## Al4S4TeSe in Imm2
PET-OMAD-S (machine-learned potential) results
cell volume V (20 atoms): 490.4 Å³

## cubic Mg<sub>2</sub>PdSn in F-43m, No. 216
DFT (r2SCAN) results
cell volume V (Z = 4): 297.4 Å³

## Rh2In2Sn in P-3m1
r2SCAN+rVV10 results
cell volume V: 94.50 Å³
number of formula units Z: 1

## spinel Ni<sub>2</sub>GeO<sub>4</sub>
hybrid DFT (HSE06) results
cell volume V: 557.4 Å³
number of formula units Z: 8

## hexagonal Mg<sub>3</sub>BAsO<sub>3</sub> in P6<sub>3</sub>/mmc, No. 194
DFT-PBEsol results
cell volume V (16 atoms): 215.8 Å³
volume per atom: 13.49 Å³

## trigonal ScPbIO<sub>6</sub> in P312, No. 149
B3LYP results
cell volume V: 136.3 Å³
number of atoms in the cell: 9
volume per atom: 15.14 Å³

## ZrNiGe in P63mc
DFT (r2SCAN) results
cell volume V: 95.28 Å³
number of formula units Z: 2
volume per atom: 15.88 Å³

## trigonal Pt<sub>2</sub>Al<sub>3</sub> in P-3m1, No. 164
PBE0 results
cell volume V: 79.65 Å³
number of formula units Z: 1

## LuTaO4 in P-4m2
MACE-MPA-0 (machine-learned potential) results
cell volume V (6 atoms): 66.96 Å³
volume per atom: 11.16 Å³

## monoclinic Ca<sub>2</sub>AlAsO<sub>6</sub> in P2<sub>1</sub>/c, No. 14
DFT (r2SCAN) results
cell volume V (20 atoms): 201.2 Å³

## trigonal MoSi<sub>3</sub>C<sub>4</sub> in P3m1, No. 156
DFT (LDA) results
cell volume V: 86.13 Å³
number of formula units Z: 1
volume per atom: 10.77 Å³

## orthorhombic AcVO<sub>4</sub> in Cmce, No. 64
DFT (r2SCAN) results
cell volume V (48 atoms): 778.6 Å³

## cubic InZrCu<sub>4</sub> in F-43m, No. 216
hybrid DFT (HSE06) results
cell volume V: 357.1 Å³
number of formula units Z: 4

## rhombohedral Sn<sub>4</sub>S<sub>7</sub>Te in R3m, No. 160
DFT-PBEsol results
cell volume V (hexagonal axes): 876.0 Å³
number of formula units Z: 3
volume per atom: 24.33 Å³

## Ba2FeSnO6 in Fm-3m
r2SCAN+U results
cell volume V (40 atoms): 532.4 Å³
volume per atom: 13.31 Å³

## HfZrGe2O8 in Amm2
DFT-PBEsol results
cell volume V (24 atoms): 251.2 Å³
volume per atom: 10.47 Å³

## orthorhombic ordered Zr<sub>0.5</sub>Ti<sub>0.5</sub>Si in Amm2, No. 38
rev-vdW-DF2 results
cell volume V: 130.3 Å³
number of atoms in the cell: 8

## tetragonal CsRbCaCl<sub>2</sub>Br<sub>2</sub> in I4mm, No. 107
DFT (r2SCAN) results
cell volume V: 512.1 Å³
number of atoms in the cell: 14

## rhombohedral Th<sub>2</sub>Co<sub>9</sub>Ni<sub>8</sub> in R-3m, No. 166
DFT (r2SCAN) results
cell volume V (hexagonal axes): 731.3 Å³
number of formula units Z: 3

## orthorhombic AcNb<sub>3</sub>O<sub>9</sub> in P2<sub>1</sub>2<sub>1</sub>2<sub>1</sub>, No. 19
DFT (r2SCAN) results
cell volume V: 649.5 Å³
number of atoms in the cell: 52

## hexagonal YCdGe in P6<sub>3</sub>/mmc, No. 194
PET-OMat-S (machine-learned potential) results
cell volume V (6 atoms): 134.9 Å³

## ThBi in Pm-3m
DFT (r2SCAN) results
cell volume V: 61.84 Å³
number of formula units Z: 1
volume per atom: 30.92 Å³

## LiW3Se9 in P1
r2SCAN+rVV10 results
cell volume V (13 atoms): 305.1 Å³

## tetragonal Cd<sub>5</sub>S<sub>2</sub>SeTe<sub>2</sub> in I-4m2, No. 119
Stillinger-Weber (force field) results
cell volume V: 576.8 Å³
number of formula units Z: 2